When the V(Hf)-Si(Hf) associate in ferroelectric orthorhombic hafnia is calculated with PBE0 (remark: the host may rearrange around Si_Hf–v_Hf(-2)), the metastable (1-/2-) level relative to the valence band maximum is 2.13 eV.
We ran DFT (r2SCAN) on the Oᵢ-C(Si) associate in β-silicon nitride (remark: C_Si–O_i(+2) can rearrange into a lower defect; C_Si–O_i can rearrange into a lower defect; the host may rearrange around C_Si–O_i(+2)) and found that its metastable (2+/1+) level relative to the valence band maximum is -0.29 eV.